DFT results

Crystal	Space group	Theory	Remark	Result
NbMn8Co3	P3m1	r2SCAN	doubtful; another spin order may be lower	net moment 20.25 μB/formula unit
CGT (CrGeTe₃)	R-3, rhombohedral	rev-vdW-DF2	-	total magnetic moment 3.0 μB per formula unit
VSTe	P-3m1, trigonal	r²SCAN+rVV10	another spin order may be lower	net moment m per formula unit 0.89 μ_B
Li₂MgCdP₂	P-4m2, tetragonal	r2SCAN	-	net moment per formula unit 0.00 μB
Zr₆PtSb₂	P-62m, hexagonal	r2SCAN	-	net magnetic moment 0.00 μB per formula unit
Ag2Co2Si2O7	Ama2	r2SCAN	-	net moment m per formula unit 0.00 μ_B
CaLaGe3	Fmmm	PBEsol	-	net moment per formula unit 0.00 μB
Sr₂Ti₃O₈	Pmmn, orthorhombic	r2SCAN	-	net magnetic moment 0.00 μB/formula unit
NbReS₂Se₂	P-6m2, hexagonal	r²SCAN+rVV10	-	magnetic moment 0.44 μB/formula unit
NiZnAl₂	P4₂/mnm, tetragonal	r2SCAN	-	net moment m per formula unit 0.00 μ_B
Ca4CoHf5Ti5TaO28	P1	r²SCAN+rVV10	the magnetic order is undecided	total magnetic moment 4.00 μB per formula unit
Fe₃Ir	Immm, orthorhombic	r2SCAN	-	magnetic moment 9.49 μB/formula unit